Crystal & Method & Terrace diffusion barrier E$_{d}$ [eV] & Step-down barrier E$_{down}$ [eV] \\
\hline
Au grown on +2%-strained Pd(100) at 330 K and a deposition rate of 0.05 ML/s & DFT (PBE) & 0.633 & 0.529 \\